Task: estimate the r²SCAN+rVV10 result for Al₅Sb₃Te₃ (space group Pmm2) (calculated at 300 K).
Answer: median group velocity of heat-carrying phonons along the direction of lowest thermal conductivity 1.2 km s⁻¹ and median phonon scattering time for heat-carrying modes in the direction of poorest heat conduction 36 ps

Task: estimate the r²SCAN+rVV10 result for WMoTeSe3 (space group P-6m2) (at 600 K).
Answer: median group velocity of heat-carrying phonons along the direction of highest thermal conductivity 2.1 km s⁻¹ and median lifetime of the phonons responsible for heat conduction along the easiest heat-flow direction 21 ps